Simulation summary

- BiSbNi₂ [P6̄m2]: PBE cell volume 75.73 Å³, number of formula units Z 1, volume per atom 18.93 Å³
- AlCs₂H₅ [P4/mmm]: PBEsol unit cell volume 151.2 Å³, number of atoms in the cell 8
- ZnMn₈Nb₃ [Cm]: r²SCAN unit cell volume 345.1 Å³, number of atoms in the cell 24
- AgBC₄PN₃ [R3m]: HSE06 cell volume V (hexagonal axes) 626.0 Å³, number of formula units Z 3, volume per atom 20.87 Å³
- Al₂Ga₃P₅ [R3m]: PET-MAD-S 1.6 (machine-learned potential) unit cell volume (hexagonal axes, 30 atoms) 610.4 Å³
- Hf₃SrBa₂O₉ [Cmmm]: PBEsol+U cell volume (Z = 2) 424.5 Å³
- Cu₂Pt₃Sr [P6/mmm]: HSE06 volume of the conventional unit cell 105.5 Å³, number of formula units Z 1
- Mg3GeC2N6 [C2/m]: LDA unit cell volume (24 atoms) 269.6 Å³
- AuCu₂Ag [P3m1]: EAM (force field) conventional cell volume 59.05 Å³, number of formula units Z 1
- CuInO [Cmme]: optB88-vdW unit cell volume (Z = 4) 217.7 Å³, volume per atom 18.14 Å³
- divanadium pentoxide [P1̄]: PBEsol cell volume 180.9 Å³, number of formula units Z 2
- PdBe₅ [F4̄3m]: PBE conventional cell volume (24 atoms) 214.9 Å³
- ScGaLu₂O₆ [P6̄m2]: MACE-MPA-0+D3(BJ) (machine-learned potential) cell volume V 124.4 Å³, number of formula units Z 1
- SrYAl3Ga [R3m]: vdW-DF2 cell volume V (hexagonal axes) 408.1 Å³, number of atoms in the cell 18
- TlHfO₅As [Pna2₁]: r²SCAN volume of the conventional unit cell (Z = 8) 1057 Å³, volume per atom 16.52 Å³
- 4H diamond (carbon) [P6₃/mmc]: PBEsol unit cell volume (8 atoms) 44.92 Å³, volume per atom 5.615 Å³